the sodium magnesium mercury antimonide NaMgHgSb [#216] was studied in PET-OMAD-S (machine-learned potential), where its conventional cell volume (16 atoms) equals 374.2 Å³.

Mg2Mn(PO4)2 [P21/c] was studied in r²SCAN+U, where its volume of the unit cell (26 atoms) equals 329.7 Å³ and its volume per atom equals 12.68 Å³.

Within r²SCAN, BaSbO3 [#12] is found to have a unit-cell volume (Z = 4) of 305.2 Å³ and a volume per atom of 15.26 Å³.

Within PBEsol, Cu2CdSiS2Te2 [C2] is found to have a unit-cell volume of 362.1 Å³ and a number of atoms in the cell of 16.

the sodium magnesium rhodium hydride Na2MgRhH6 [#225] was studied in r²SCAN, where its conventional cell volume (Z = 4) equals 398.8 Å³ and its volume per atom equals 9.970 Å³.

the manganese iron telluride MnFeTe2 [#164] was studied in MACE-MPA-0 (machine-learned potential), where its unit cell volume (4 atoms) equals 83.12 Å³.

Within r²SCAN+D3(BJ), the titanium tin platinum sulfide Ti2SnPtS8 [#10] is found to have a volume of the conventional unit cell (Z = 1) of 242.3 Å³.

Sr2TiSnO6 [I4/m] was studied in r²SCAN, where its volume of the unit cell equals 251.5 Å³ and its number of formula units Z equals 2.

the V-W-Cu compound VWCu2 [#65] was studied in LDA, where its cell volume V equals 99.95 Å³ and its number of atoms in the cell equals 8.

the cesium rubidium osmium oxide CsRbOsO4 [#82] was studied in HSE06, where its cell volume (14 atoms) equals 388.7 Å³.

Within r²SCAN+rVV10, B2O3 [#63] is found to have a volume of the conventional unit cell (20 atoms) of 189.8 Å³ and a volume per atom of 9.490 Å³.

the niobium oxide Nb7O13 [#2] was studied in r²SCAN, where its unit cell volume equals 473.6 Å³ and its number of atoms in the cell equals 40.

Within PBEsol, the hafnium selenide HfSe2 [#29] is found to have a volume of the conventional unit cell of 265.1 Å³ and a number of formula units Z of 4.

Within r²SCANh, CsLaF4 [P4/mmm] is found to have a unit-cell volume (6 atoms) of 117.9 Å³ and a volume per atom of 19.65 Å³.

Within r²SCAN, the Fe-Pt-Pd-Ni compound Fe3PtPdNi7 [#47] is found to have a unit cell volume of 141.2 Å³, a number of atoms in the cell of 12 and a volume per atom of 11.77 Å³.

Within MACE-MPA-0 (machine-learned potential), LaNbS4 [C2/c] is found to have a cell volume V of 570.9 Å³, a number of atoms in the cell of 24 and a volume per atom of 23.79 Å³.